DFT results

Task: estimate the r²SCAN+U+rVV10 fit to orders, Monte Carlo result for vanadium(III) fluoride (VF3) [Imma, orthorhombic].
Answer: antiferromagnetic ordering temperature T_N by total-energy mapping 87 K